| crystal | symmetry | theory | result |
|---|---|---|---|
| VAs3O9 | Cc | r²SCAN+U shifted to the HSE06 gap | refractive index at long wavelengths 1.78; electronic permittivity 3.16; refractive index at 589 nm 1.81; birefringence at long wavelengths 0.035; birefringence at 589 nm 0.037; Abbe number 34 |
| C4H8AgN3S | #11 | r²SCAN+rVV10 shifted to the HSE06 gap | refractive index at long wavelengths 1.79; electronic permittivity 3.19; refractive index at 589 nm 1.83; birefringence at long wavelengths 0.199; birefringence at 589 nm 0.212; Abbe number 26 |
| Ba3Ge6O9N4 | #143 | r²SCAN shifted to the HSE06 gap | refractive index at long wavelengths 1.83; electronic permittivity 3.34; refractive index at 589 nm 1.86; birefringence at long wavelengths 0.011; birefringence at 589 nm 0.011; Abbe number 43 |
| CsNiRuBr6 | #149 | r²SCAN+U+rVV10 shifted to the HSE06 gap | refractive index at long wavelengths 1.95; electronic permittivity 3.82; refractive index at 589 nm 2.11; birefringence at long wavelengths 0.108; birefringence at 589 nm 0.240; onset of direct absorption at 1 per μm 2.07 eV |
| LiAgPuBr6 | #163 | r²SCAN+rVV10 shifted to the HSE06 gap | refractive index at long wavelengths 2.17; electronic permittivity 4.71; refractive index at 589 nm 2.39; birefringence at long wavelengths 0.058; birefringence at 589 nm 0.162; onset of direct absorption at 1 per μm 1.62 eV |
| AcPuO4(OH)2 | #2 | r²SCAN shifted to the HSE06 gap | refractive index at long wavelengths 2.06; electronic permittivity 4.24; refractive index at 589 nm 2.13; birefringence at long wavelengths 0.390; birefringence at 589 nm 0.436; Abbe number 19 |
| ZrSnO4 | #119 | r²SCAN shifted to the HSE06 gap | refractive index at long wavelengths 1.91; electronic permittivity 3.65; refractive index at 589 nm 1.95; birefringence at long wavelengths 0.016; birefringence at 589 nm 0.016; Abbe number 38 |
| Rb3Ac2US6 | C2/m | r²SCAN+rVV10 shifted to the HSE06 gap | refractive index at long wavelengths 2.18; electronic permittivity 4.75; refractive index at 589 nm 1.96; birefringence at long wavelengths 0.181; birefringence at 589 nm 0.113; onset of direct absorption at 1 per μm 1.29 eV |
| Na3NiPd3O8 | #12 | r²SCAN+U shifted to the HSE06 gap | refractive index at long wavelengths 2.46; electronic permittivity 6.03; refractive index at 589 nm 2.81; birefringence at long wavelengths 0.482; birefringence at 589 nm 0.838; onset of direct absorption at 1 per μm 2.12 eV |
| Pb2Pa2O7 | Cmmm | r²SCAN shifted to the HSE06 gap | refractive index at long wavelengths 2.28; electronic permittivity 5.20; refractive index at 589 nm 2.36; birefringence at long wavelengths 0.129; birefringence at 589 nm 0.150; Abbe number 22 |
| K3LaU2Se6 | #12 | r²SCAN+rVV10 shifted to the HSE06 gap | refractive index at long wavelengths 2.52; electronic permittivity 6.33; refractive index at 589 nm 2.06; birefringence at long wavelengths 0.521; birefringence at 589 nm 0.296; onset of direct absorption at 1 per μm 1.26 eV |
| Y2MgRhO6 | #14 | r²SCAN shifted to the HSE06 gap | refractive index at long wavelengths 2.57; electronic permittivity 6.61; refractive index at 589 nm 1.35; birefringence at long wavelengths 0.360; birefringence at 589 nm 2.286; onset of direct absorption at 1 per μm 1.66 eV |